When cubic AgCuNiSn [F-43m, #216] is calculated with PET-OMat-S (machine-learned potential), the unit cell volume is 244.8 Å³, the number of formula units Z is 4 and the volume per atom is 15.30 Å³.

We ran PET-OMat-S (machine-learned potential) on monoclinic Ti2CoIn [C2/m, #12] and found that its cell volume (Z = 4) is 270.9 Å³.

When cubic ZrMnRhGe [F-43m, #216] is calculated with DFT (PBEsol), the volume of the unit cell is 229.5 Å³ and the number of formula units Z is 4.

We ran MACE-MPA-0 (machine-learned potential) on Np2Pt2Sn [P4/mbm] and found that its unit cell volume (Z = 2) is 224.4 Å³.